Task: estimate the r2SCAN result for tetragonal In2 Sc1 Zn1 in P4/mmm, tetragonal.
Answer: E_form -0.39 eV atom⁻¹

Q: What does r2SCAN+D3(BJ) give for hexagonal Ba2 Ga3 Ge1 in P6/mmm, hexagonal (remark: doubtful: it includes the strain energy of another functional's geometry)?
A: The E_form is -0.62 eV atom⁻¹.

Task: estimate the r2SCAN result for rhombohedral Mo2 Ta2 W3 in R-3m, rhombohedral.
Answer: E_form -0.13 eV atom⁻¹

Q: What does r2SCAN give for monoclinic Hf1 O8 V3 in C2/m, monoclinic?
A: The E_form is -2.92 eV atom⁻¹.

Task: estimate the r2SCAN result for rhombohedral Ni8 Rh1 Sc3 in R3m, rhombohedral.
Answer: E_form -0.42 eV atom⁻¹

Task: estimate the r2SCAN result for tetragonal In1 La1 Y2 in I-4m2, tetragonal.
Answer: E_form -0.31 eV atom⁻¹

Task: estimate the r2SCAN result for tetragonal Cs1 F8 Li1 U1 in I-4, tetragonal.
Answer: E_form -3.39 eV atom⁻¹

Task: estimate the r2SCAN+rVV10 result for MgCd2BeS4 in I-4.
Answer: E_form -1.09 eV atom⁻¹

Task: estimate the HSE06 result for monoclinic Fe2 Ni1 Pt3 in C2/m, monoclinic.
Answer: E_form -0.53 eV atom⁻¹

Task: estimate the r2SCAN+rVV10 result for orthorhombic Ba4 P3 in Pbam, orthorhombic.
Answer: E_form -1.28 eV atom⁻¹

Q: What does PBEsol give for orthorhombic Co5 Cu1 Ti6 in Cmmm, orthorhombic?
A: The E_form is -0.35 eV atom⁻¹.

As measured, LiBr (Fm-3m) has a formation enthalpy of -83.9 kcal/mol (NaCl type, 298 K).
Task: estimate the HSEsol result for NaCl-type LiBr.
Answer: E_form -1.70 eV atom⁻¹

Task: estimate the WC result for monoclinic Co6 Fe1 Hf2 in C2/m, monoclinic (remark: doubtful: it includes the strain energy of another functional's geometry).
Answer: E_form -0.27 eV atom⁻¹

Q: What does r2SCAN give for rhombohedral Al2 Mg2 Pd3 in R-3m, rhombohedral?
A: The E_form is -0.72 eV atom⁻¹.

Q: What does SCAN give for orthorhombic Bi2 Ga1 Hf2 Ta1 Zr3 in Amm2, orthorhombic?
A: The E_form is -0.43 eV atom⁻¹.

Task: estimate the PBEsol+D3(BJ) result for SrMg2Sb2O8 in R-3.
Answer: E_form -2.01 eV atom⁻¹

Q: What does r2SCAN+U give for tetragonal Cs3 F7 Mo1 in P4/mbm, tetragonal?
A: The E_form is -2.98 eV atom⁻¹.

Task: estimate the LAK result for trigonal Ni1 Pt2 Si2 in P3m1, trigonal (remark: doubtful: it includes the strain energy of another functional's geometry).
Answer: E_form -0.26 eV atom⁻¹

Task: estimate the r2SCAN result for monoclinic Ag1 N48 W23 in C2, monoclinic.
Answer: E_form -0.14 eV atom⁻¹

Q: What does r2SCAN give for tetragonal Ir1 La1 Ni1 Sn2 in P4/nmm, tetragonal?
A: The E_form is -0.64 eV atom⁻¹.

Q: What does r2SCAN give for CsCl-type ErZn?
A: The E_form is -0.41 eV atom⁻¹.

Q: What does RPA@r2SCAN give for SnMoS2Se2 in P-3m1 (remark: doubtful: it includes the strain energy of another functional's geometry)?
A: The E_form is -0.50 eV atom⁻¹.

Task: estimate the HSE06+D3 result for orthorhombic ordered HgTe0.25S0.75 in Pmn2_1, orthorhombic.
Answer: E_form -0.21 eV atom⁻¹

Task: estimate the MACE-MPA-0 (machine-learned potential) result for monoclinic Hf1 N3 Ti2 in P2_1/m, monoclinic.
Answer: E_form -1.78 eV atom⁻¹

Task: estimate the PET-MAD-S 1.6 (machine-learned potential) result for AgInSe in Cmcm (remark: doubtful: it relaxed to a cell whose proportions differ from the given one's by over 8%).
Answer: E_form -0.15 eV atom⁻¹

Q: What does SevenNet-0 (machine-learned potential) give for orthorhombic Co1 Mo4 Ni1 Rh2 in Pmm2, orthorhombic (superlattice period 1 + 1)?
A: The E_form is -0.16 eV atom⁻¹.

Task: estimate the r2SCAN result for Cu6AgSn in P-6m2.
Answer: E_form 0.06 eV atom⁻¹

Q: What does PBEsol give for ScHf3Ti2 in Amm2?
A: The E_form is 0.03 eV atom⁻¹.

Task: estimate the r2SCAN result for tetragonal Co1 Ni1 Pt2 in P4/mmm, tetragonal.
Answer: E_form -0.13 eV atom⁻¹

Task: estimate the SG4 result for monoclinic As3 Cd3 Pb2 Sb3 Sn1 in Cm, monoclinic.
Answer: E_form 0.10 eV atom⁻¹

Experiment gives Tl2CrO4 (orthorhombic, Pnma) a formation enthalpy of -957 kJ/mol (298 K).
Task: estimate the r2SCAN result for Tl2CrO4 in C2/m.
Answer: E_form -1.54 eV atom⁻¹

Task: estimate the r2SCAN result for double perovskite Sr2ZnTeO6 in I4/m, tetragonal.
Answer: E_form -2.23 eV atom⁻¹